Simulation summary

La0.875Y0.125ScO3 (Pnma), random alloy by DFT-r2SCAN → E_form -3.83 eV atom⁻¹
lanthanum zinc phosphide (La2ZnP4) (P2_1) by DFT-HSE06 → E_form -1.09 eV atom⁻¹
Zr3InS (Cmcm) by DFT-r2SCAN → E_form -0.96 eV atom⁻¹
rhombohedral KIO3 (R3m) by DFT-r2SCAN → E_form -0.99 eV atom⁻¹; vs expt.: KIO3 (P1): formation enthalpy = -501.4 kJ/mol (298 K)